First-principles data

DFT-HSE06 run on AgPtZn2 (P4/mmm, No. 123) (remark: doubtful) finished: average Fermi velocity = 12.82 10⁵ m/s
DFT-r2SCAN run on SnGa2In (Fm-3m, No. 225) finished: average Fermi velocity = 13.34 10⁵ m/s, direction-averaged ωp = 10.68 eV, orientation-averaged ρλ product = 6.687 10⁻¹⁶ Ω m²
DFT-r2SCAN run on Bi2Pt (Fm-3m) (remark: doubtful) finished: average Fermi velocity = 8.135 10⁵ m/s
DFT (LDA) run on trigonal BaSi2 (P-3m1, No. 164), under biaxial strain of -1.5% in the (11-20) plane (remark: doubtful) finished: average Fermi velocity = 5.801 10⁵ m/s, orientation-averaged ρλ product = 22.59 10⁻¹⁶ Ω m²
DFT-HSE06 run on InAu2Hf (Fm-3m, No. 225) (remark: doubtful) finished: average Fermi velocity = 9.718 10⁵ m/s
AM05 run on MoZrN2 (P4/mmm, No. 123) (remark: doubtful) finished: average Fermi velocity = 5.055 10⁵ m/s
DFT-r2SCAN run on γ-ZrH (remark: doubtful) finished: average Fermi velocity = 3.455 10⁵ m/s
DFT-PBEsol run on Pt3Ir (Pm-3m, No. 221) (remark: doubtful) finished: average Fermi velocity = 3.588 10⁵ m/s